r2SCAN+rVV10 run on K3Tb3PaS8 (R-3m, rhombohedral) finished: volume of the unit cell (hexagonal axes, 45 atoms) = 1241 Å³, volume per atom = 27.57 Å³